{"formula": "CsMn4O8", "sg": "#12", "xc": "r2SCAN+U shifted to the HSE06 gap", "theoretical E_onset − Eg [eV]": 0.71, "absorption coefficient at 589 nm from direct transitions [per μm]": 0.00, "ideal solar cell efficiency η (thickness L = 0.5 μm, direct absorption) [%]": 8.6}
{"formula": "SrNiSi2O6", "sg": "#15", "case": "T = 600 K", "xc": "r2SCAN+U", "ω at 50% κph accumulation [1/cm]": 86, "ω at 90% κph accumulation [1/cm]": 446}
{"formula": "AgCuCdSiSe4", "sg": "#82", "xc": "DFT (PBEsol)", "a-axis length [Å]": 5.794, "lattice constant c [Å]": 11.17, "ρ [g/cm^3]": 5.561, "mean nearest-neighbour distance [Å]": 2.399}
{"formula": "Sn2CrTe2F2", "sg": "#115", "case": "+1.5% equibiaxial strain in (001)", "xc": "HSE06 hybrid DFT", "remark": "not the ground state", "theoretical bandgap energy [eV]": 0.00}
{"formula": "Ti2NbO6", "sg": "P-31m", "xc": "HSE06 hybrid DFT", "magnitude of the largest Ti magnetic moment within atomic spheres [Bohr magnetons]": 0.32}
{"formula": "Dy5Rh2O12", "sg": "#12", "xc": "r2SCAN meta-GGA", "remark": "4f levels left out", "theoretical width of the forbidden gap in the insulating spin sub-band [eV]": 2.66}
{"formula": "Li2Sr6Cr2ON8", "sg": "P-1", "xc": "r2SCAN meta-GGA", "⟨V_Bader⟩(Li) [Å³]": 3.0, "⟨V_Bader⟩(Sr) [Å³]": 17.6, "⟨V_Bader⟩(Cr) [Å³]": 7.6, "⟨V_Bader⟩(O) [Å³]": 18.4, "⟨V_Bader⟩(N) [Å³]": 17.6}
{"formula": "Ag2InAlTe4", "sg": "#82", "xc": "HSE06 + SOC", "intrinsic Seebeck coefficient along the a axis at 900 K [uV/K]": -448, "intrinsic Scc(900 K) [uV/K]": -405}
{"formula": "Sc2Hf2N3", "sg": "#12", "xc": "r2SCAN meta-GGA", "bulk elastic modulus [GPa]": 187}
{"formula": "Ga3Te2Se2", "sg": "C2/m", "xc": "r2SCAN+rVV10", "electronic density of states near the Fermi level (within about 0.2 eV) [states/eV per atom]": 0.211}
{"formula": "IrPS", "sg": "#198", "case": "S vacancy (VS), optimal growth conditions for forming the defect", "xc": "r2SCAN with HSE06 band edges", "midgap formation energy [eV]": 2.96}
{"formula": "SiOF2", "sg": "Pnna", "xc": "r2SCAN+rVV10", "electron effective mass [mₑ]": 0.64}
{"formula": "C6H10EuN3O11P2", "sg": "#15", "xc": "r2SCAN+rVV10", "avg. on-site spring constant k of Eu [N/m]": 225, "avg. on-site spring constant k of C [N/m]": 831, "avg. on-site spring constant k of P [N/m]": 976, "avg. on-site spring constant k of O [N/m]": 399, "avg. on-site spring constant k of N [N/m]": 830, "avg. on-site spring constant k of H [N/m]": 230}
{"formula": "HfZrTi2P2", "sg": "I4mm", "xc": "r2SCAN meta-GGA", "plasma frequency ωp [eV]": 3.72, "root-mean-square Fermi velocity [×10⁵ m/s]": 4.60, "ρ0 × λ [×10⁻¹⁶ Ω m²]": 17.2, "lowest plasma frequency ωp [eV]": 2.10, "largest principal value of ωp [eV]": 4.31, "product of resistivity and electron mean free path along the most favourable axis [×10⁻¹⁶ Ω m²]": 12.9}
{"formula": "CuMg2IrO6", "sg": "#1", "xc": "r2SCAN meta-GGA", "valence-band separation Ev1 − Ev2 within the VBM spin channel [eV]": 0.16}
{"formula": "BN", "case": "Cr interstitial migration, zinc-blende, charge state +2, unpaired electrons: 2", "xc": "RPA+ on r2SCAN's orbitals", "remark": "this method missed its lab check", "activation energy for 3D migration [eV]": 2.23}
{"formula": "InAl2N3(100) surface", "sg": "#44", "case": "9.6 Å thick", "xc": "HISS", "surface ionization potential (IP) [eV]": 6.43}
{"formula": "Ge5SiN8", "sg": "R-3m", "xc": "DFT (PBEsol)", "remark": "without LO-TO splitting", "maximum zone-center phonon frequency (no LO-TO splitting) [1/cm]": 849}
{"formula": "HfCu2Zn10", "sg": "#69", "xc": "r2SCAN meta-GGA", "N(EF) [per eV per atom]": 0.23}
{"formula": "Co3Ni4Ga5", "sg": "P-3m1", "xc": "r2SCAN meta-GGA", "G [GPa]": 62, "tensile modulus [GPa]": 167}
{"formula": "In6Ga2Bi(010) surface", "sg": "#12", "case": "4.7 Å thick", "xc": "DFT-LDA", "remark": "doubtful", "electronic density of states near the Fermi level (within about 0.2 eV) [states/eV per atom]": 0.365}
{"formula": "YCu4Zn2", "sg": "#139", "xc": "r2SCAN meta-GGA", "ρ [g/cm^3]": 7.787, "mean nearest-neighbour distance [Å]": 2.493, "a-axis length [Å]": 6.394, "lattice constant c [Å]": 4.943, "Zn-site bond length averaged over the 10 nearest neighbours [Å]": 2.601}
{"formula": "NaAg4Cl5", "sg": "#139", "xc": "DFT (PBEsol)", "remark": "without LO-TO splitting", "maximum zone-center phonon frequency (no LO-TO splitting) [1/cm]": 204}
{"formula": "C11H8Br3HgN3O", "sg": "#12", "xc": "r2SCAN+rVV10 shifted to the HSE06 gap", "threshold energy for direct absorption of 1 per micrometer [eV]": 3.10, "theoretical E_onset − Eg [eV]": 0.29, "threshold energy for direct absorption of 10 per micrometer [eV]": 3.19, "absorption coefficient at 589 nm from direct transitions [per μm]": 0.00, "ideal solar cell efficiency η (thickness L = 0.5 μm, direct absorption) [%]": 3.6}
{"formula": "CrP3O9", "sg": "P21/c", "xc": "r2SCAN+U", "electron effective mass [mₑ]": 4.20}
{"formula": "CaMg3Cu", "sg": "Cmmm", "xc": "r2SCAN meta-GGA", "ħω_p (intraband, unscreened) [eV]": 5.29, "smallest eigenvalue of the unscreened plasma frequency tensor [eV]": 4.23, "lowest plasmon energy ħω_pl [eV]": 10.61, "localised surface plasmon Q factor (−ε1/ε2) for 633 nm light": 1.7, "percentage of solar radiation absorbed by an opaque slab [%]": 21, "luminous transmittance of a 10 nm thick film [%]": 34}
{"formula": "CrRh3Se4", "sg": "#215", "xc": "r2SCAN meta-GGA", "largest spin magnetic moment in an atom-centered sphere [Bohr magnetons]": 1.72}
{"formula": "Ga3Al2", "sg": "Fdd2", "xc": "r2SCAN meta-GGA", "interband part of Im ε(ω) at a photon energy of 3 eV": 7.4, "interband part of Im ε(ω) at a photon energy of 5 eV": 1.5}
{"formula": "Au3ZnAl", "sg": "Cmcm", "xc": "r2SCAN meta-GGA", "ρλ along the worst axis [×10⁻¹⁶ Ω m²]": 11.1}
{"formula": "Cs2Te3", "sg": "#36", "xc": "DFT (PBEsol)", "theoretical largest gap near EF [eV]": 0.518, "theoretical E_gap (HOMO-LUMO) [eV]": 0.518}
{"formula": "Tl3HgNp3S8", "sg": "P-1", "xc": "r2SCAN+rVV10", "hole eff. mass (7° from [11−1]) [mₑ]": 1.0, "hole eff. mass (11° from [1−11]) [mₑ]": 5.2, "hole eff. mass (11° from [1−1−1]) [mₑ]": 14}
{"formula": "Ti5Ge2Bi", "sg": "#140", "xc": "r2SCAN meta-GGA", "interband part of Im ε(ω) at a photon energy of 3 eV": 12, "interband part of Im ε(ω) at a photon energy of 5 eV": 11}